Computed values

AgSbO2 (R-3m); AM05; unit-cell volume (hexagonal axes, 12 atoms): 183.2 Å³
NbMo2Tc3 (P-3m1); r2SCAN+rVV10; unit cell volume: 91.38 Å³; number of atoms in the cell: 6